DFT results

BaCa2Y (P4/mmm) was studied in GGA-PBEsol, where its bulk elastic modulus equals 19 GPa.
Ba5Mg18Si13 (P-62m) was studied in r²SCAN, where its bulk elastic modulus equals 53 GPa.
Within r²SCAN, tetragonal K$_2$Na$_2$SeTe (P4mm, No. 99) is found to have a low-frequency dielectric constant of 8.4.
Within MACE-MPA-0 (machine-learned potential), CuAgSc2S4 (I-4) (1 + 1 superlattice) is found to have a volume of 23.0 Å³ per atom.